Computed values

r2SCAN meta-GGA run on BaBiVO5 in P-1 finished: volume of the unit cell (Z = 2) = 276.3 Å³